Calculated properties

| crystal | symmetry | case | theory | result |
|---|---|---|---|---|
| filled skutterudite Co4SnSb12 | - | neutral vacant cobalt site, cell size N_atoms = 34 | PBEsol+DMFT | largest persistent d-electron local moment in the paramagnet 0.118 μ_B; max. d-shell μ_inst 1.337 μ_B |
| GaHfTa2N2 | P63/mmc | - | DFT-r2SCAN | unscreened Drude plasma energy 4.33 eV; lowest bare plasma energy over all polarisations 3.09 eV; energy of the lowest plasmon mode 19.12 eV; total solar absorptance of an opaque surface 42 %; daylight transmittance of a 10 nm film 16 %; width of the photon-energy range with hyperbolic dispersion 0.00 eV |